First-principles data

According to DFT (r2SCAN), barium palladium scandium sulfide (BaPdScS$_{3}$) (space group #63) has a reflectance (λ = 450 nm) of 34 %, a reflectance (λ = 550 nm) of 26 %, a reflectance (λ = 633 nm) of 24 % and a reflectance (λ = 650 nm) of 23 %.
At the DFT (r2SCAN) level, Ta5Ru6Zn (space group Cmmm) shows a reflectance (λ = 450 nm) of 56 %, a reflectance (λ = 550 nm) of 52 %, a reflectance (λ = 633 nm) of 51 % and a reflectance (λ = 650 nm) of 51 %.
According to r2SCAN+rVV10, strontium nickel antimonide (SrNiSb) (space group #12) has a reflectance (λ = 450 nm) of 34 %, a reflectance (λ = 550 nm) of 38 %, a reflectance (λ = 633 nm) of 43 % and a reflectance (λ = 650 nm) of 43 %.
According to DFT (r2SCAN), the Rh-Ir-Pt compound RhIrPt$_{2}$ (space group #129) has a reflectance (λ = 450 nm) of 75 %, a reflectance (λ = 550 nm) of 78 %, a reflectance (λ = 633 nm) of 79 % and a reflectance (λ = 650 nm) of 79 %.